Simulation summary

Formula, Space group, Functional, Result
VMnGa, I4mm, DFT (PBEsol), unit-cell volume 73.92 Å³; number of atoms in the cell 6; volume per atom 12.32 Å³
IrNi3Si4, Pm, DFT (PBE), conventional cell volume (Z = 1) 103.1 Å³; volume per atom 12.89 Å³
Ba2GdNbO6, I4/m, r2SCAN0, volume of the unit cell (20 atoms) 303.6 Å³; volume per atom 15.18 Å³
Li2Sn, P63/mmc, DFT (PBEsol), unit cell volume (6 atoms) 109.1 Å³